DFT results

HSE06 predicts that MgLaRhSi2 (magnesium lanthanum rhodium silicide) (I-4m2) has a calculated E_gap of 0.0 eV.